First-principles data

orthorhombic FeCoPtMn in Pmmm by SevenNet-0 (machine-learned potential) (remark: not the ground state) => conventional cell volume (4 atoms) 49.75 Å³
cubic PtCoSi in F$\bar{4}$3m by LDA => conventional cell volume (12 atoms) 158.9 Å³
CoFe7 in Fm-3m by LDA (remark: doubtful) => conventional cell volume (32 atoms) 307.5 Å³
trigonal SnSi$_{5}$ in P3m1 by PBEsol => conventional cell volume 132.9 Å³, number of formula units Z 1
hexagonal MnCo in P$\bar{6}$m2 by WC => conventional cell volume (Z = 1) 20.19 Å³
tetragonal Y$_{2}$Zr$_{2}$Zn$_{3}$Cd in I4mm by PET-MAD-S 1.6 (machine-learned potential) => conventional cell volume 340.7 Å³, number of formula units Z 2
chalcopyrite CuAlS$_{2}$ by r²SCAN => conventional cell volume (Z = 4) 293.2 Å³
NaLiGa2Te4 in I222 by HSEsol => conventional cell volume (16 atoms) 435.4 Å³, volume per atom 27.21 Å³
Co2Ga3 in P-3m1 by PBEsol => conventional cell volume 66.36 Å³, number of formula units Z 1
N-melilite (Y$_{2}$Si$_{3}$O$_{3}$N$_{4}$) by HSE06 => conventional cell volume 281.5 Å³, number of formula units Z 2
orthorhombic Sm$_{2}$S$_{3}$ in Pnma by HSE06+D3 => conventional cell volume 435.4 Å³, number of atoms in the cell 20
triphylite (LiFePO$_{4}$) by optB88-vdW => conventional cell volume 291.2 Å³, number of formula units Z 4, volume per atom 10.40 Å³
BaHfN2 in P4/nmm by vdW-DF-cx => conventional cell volume 141.8 Å³, number of formula units Z 2
tetragonal CaSc$_{2}$Te$_{4}$ in I422 by B1WC => conventional cell volume 456.9 Å³, number of atoms in the cell 14
tetragonal Ba$_{2}$Sc$_{8}$In$_{2}$Si$_{2}$O$_{3}$ in I4/mmm by r²SCAN => conventional cell volume (34 atoms) 689.2 Å³
anglesite (PbSO$_{4}$) by PBE => conventional cell volume (24 atoms) 338.6 Å³
trigonal Ga$_{3}$PAsSb in P3m1 by SevenNet-0 (machine-learned potential) => conventional cell volume 146.9 Å³, number of formula units Z 1
orthorhombic Co$_{2}$GaSn$_{3}$ in Fmm2 by PET-OMat-S (machine-learned potential) => conventional cell volume (Z = 4) 421.0 Å³
orthorhombic Cd$_{5}$S$_{4}$Se in Immm by PBE => conventional cell volume 428.5 Å³, number of formula units Z 2
rhombohedral Mg$_{2}$Ga$_{13}$ in R$\bar{3}$m by r²SCAN => conventional cell volume (hexagonal axes) 879.8 Å³, number of formula units Z 3
orthorhombic Sc$_{2}$TiPt$_{3}$ in Immm by SOGGA11 => conventional cell volume (12 atoms) 216.1 Å³
MgZnSiGeO6 in Cm by rigid-ion Morse (force field) => conventional cell volume (20 atoms) 180.2 Å³
orthorhombic ordered GaSe$_{0.5}$S$_{0.5}$ in Pmn2$_{1}$ by MACE-MPA-0 (machine-learned potential) => conventional cell volume 205.2 Å³, number of atoms in the cell 8
tetragonal Ag$_{8}$Pb in I4/mmm by r2SCAN+rVV10 => conventional cell volume 325.2 Å³, number of formula units Z 2